Computed values

- Sb$_{2}$Se$_{2}$Te (R3m): r²SCAN+rVV10 E$_{exf}$ per unit area 20.9 meV/Å², ionisation energy of a free-standing layer 5.37 eV, net magnetic moment per unit area of a freestanding monolayer 0 μB per nm², theoretical difference between the minimum direct gap and the fundamental band gap of the freestanding monolayer 0.16 eV, theoretical bulk-to-monolayer band-gap widening 0.38 eV
- Al$_{3}$As$_{2}$InP$_{2}$ (P$\bar{4}$m2), uniaxially strained by +2% along [110], zero transverse strain: HSE06 theoretical minimum vertical band gap 2.022 eV
- IrAl (Pm): PBEsol theoretical band-gap energy 0.00 eV
- Al$_{3}$CuLa (I4mm), (1 1 2) surface plane, Cu-terminated, with LaAl$_{2}$ beneath and, on the other side, Al-terminated, with LaAl$_{2}$ beneath: r²SCAN γ$_{avg}$ 1.28 J m-2, mean tensile surface stress τ (in-plane average) 0.7 N/m
- MoNaO$_{2}$ (C2/m): HSE06 maximum local moment m$_{max}$ 0.98 μB, μ$_{0M}$ 0.00 T
- Ca$_{2}$Pt$_{6}$Sb (C2/m): r²SCAN ħω_p 3.78 eV, rms band velocity at the Fermi level 4.63 ×10⁵ m/s, ρλ 16.9 ×10⁻¹⁶ Ω m², ω$_{p}$,min 3.43 eV, maximum Drude plasma frequency 4.33 eV, ρλ product along the best axis 12.9 ×10⁻¹⁶ Ω m²
- (C$_{4}$H$_{6}$O$_{2}$N$_{2}$)(C$_{4}$H$_{4}$O$_{4}$) (P$\bar{1}$): r²SCAN+rVV10 n(N 2p) per atom summed over filled states 3.7, occupied N 2p band center relative to the valence band maximum -4.73 eV
- YPt3O6 (Cmmm): r²SCAN small-sphere absorption in water over the 400–700 nm range 12 μm²/μm³, small-sphere absorption in water over the 700–1350 nm range 4.4 μm²/μm³
- Fe5IrSi2 (P-4m2): r²SCAN mean atoms-in-molecules (AIM) charge on Fe 0.18 e, mean atoms-in-molecules (AIM) charge on Ir -1.48 e, mean atoms-in-molecules (AIM) charge on Si 0.28 e
- La$_{13}$Zn$_{2}$ (P$\bar{1}$): r²SCAN E$_{form}$ -0.08 eV atom⁻¹
- C$_{18}$H$_{24}$N$_{2}$O$_{10}$S$_{2}$ (P$\bar{1}$): r²SCAN+rVV10 CBM effective mass 4.50 m₀
- NpRbSe$_{3}$Tl (P2$_{1}$/m): r²SCAN+rVV10 energy above hull (E$_{hull}$) 7 meV atom⁻¹, cohesive energy per atom 4.03 eV atom⁻¹, density ρ 6.63 g/cm³, E$_{form}$ (SOC) -1.286 eV atom⁻¹